crystal; symmetry; functional; remark; magnetic moment [μB/formula unit]
NaRh4Ge6; I-42m; r²SCAN; -; 0.00
Ru3IrSi4; R3; r²SCAN; the magnetic order is undecided; 0.90
Rb3Co2Ta3O12; P-62m; PBE+U; -; 0.00
BaInGa; P63/mmc; r²SCAN; -; 0.00
Ba3NiSb2O9; P63mc; revPBE; in its own antiferromagnetic order; 0.00
NbRhGe; Pnma; r²SCAN; -; 0.00
Mn2Te3; R-3c; HSE06; -; 0.00
Zn3Ga2Ge3N8; P-4; r²SCAN; -; 0.00
Ni6GeSe2; P-62m; HSE06; -; 1.93
PbMoCl6; C2; r2SCAN+U+rVV10; -; 2.0
YFeI; P4/nmm; r2SCAN+rVV10; the magnetic order is undecided; 0.00
PdSO3; P21/m; optB86b-vdW; -; 0.00
Ba2InSbTe2; Pnma; HSE06; -; 0.00
RbCr(SO4)2; P-3; r2SCAN+U; -; 3.0
Zr3Zn5; P4/mmm; r2SCAN+rVV10; -; 0.00
TiSn5O12; Cmmm; r²SCAN; -; 0.00
Ca5Pd2Sb; I4/mcm; r²SCAN; -; 0.00
Fe2PtNi3; P4/mmm; AM05; another spin order may be lower; 7.35
Cs2TlFeF6; Fm-3m; PBE; other calculations of this phase find no net moment; 5.0
Pb2Nb3O9; P4/mmm; r²SCAN; -; 0.00
LuFe2B6; Immm; r²SCAN; -; 0.00
AcMnTeO6; P-31m; BEEF-vdW; not the ground state; 3.00
ZrNb2N4; P4/mmm; r²SCAN; -; 0.00
Li3InMn2O6; C2/m; r²SCAN; -; 0.00